Simulation summary

Within DFT (PBEsol), MnO (manganese monoxide) in P4₂/mmc is found to have a volume of the unit cell (Z = 2) of 43.09 Å³ and a volume per atom of 10.77 Å³.

Within r2SCAN meta-GGA, Ta₂RhAu intermetallic in P4/mmm is found to have a volume of the unit cell (Z = 1) of 65.09 Å³.

Within DFT (PBEsol), the sodium gallium fluoride NaGaF₄ in Cmcm is found to have a volume of the unit cell (24 atoms) of 383.6 Å³ and a volume per atom of 15.98 Å³.

TeO₂ (tellurium(IV) oxide) in Pbcn was studied in r²SCAN+D4, where its volume of the unit cell (12 atoms) equals 204.0 Å³.

Within r²SCAN+rVV10, the cesium lithium calcium iodide Cs₂LiCaI₅ in Cmc2₁ is found to have a volume of the unit cell (Z = 4) of 1565 Å³.

Hg2SnGeP4 in I-4 was studied in r2SCAN meta-GGA, where its volume of the unit cell (16 atoms) equals 382.2 Å³.

Sr₂AlTaO₆ (strontium aluminum tantalate) in P4/mmm was studied in DFT (PBEsol), where its volume of the unit cell equals 120.1 Å³ and its number of formula units Z equals 1.

Within r2SCAN meta-GGA, MgAgIn₁₄ intermetallic in P4/mmm is found to have a volume of the unit cell (16 atoms) of 401.0 Å³.

Ti₄PtPd intermetallic in P4/mmm was studied in r2SCAN meta-GGA, where its volume of the unit cell equals 95.42 Å³ and its number of atoms in the cell equals 6.

Within DFT (PBEsol), the chromium silver oxide Cr₃AgO₈ in C2/m is found to have a volume of the unit cell of 314.7 Å³ and a number of atoms in the cell of 24.

Within HSE06 hybrid DFT, the barium lead bromide Ba₄PbBr₁₀ in I4/m is found to have a volume of the unit cell (Z = 2) of 1120 Å³.

Hf₂Pd₂Ga₃ intermetallic in C2/m was studied in r2SCAN meta-GGA, where its volume of the unit cell equals 233.2 Å³ and its number of atoms in the cell equals 14.